Computed values

Calculations on Hf1 Mo2 O6 (P42/mnm) with r2SCAN yield a volume of the unit cell (18 atoms) of 212.4 Å³.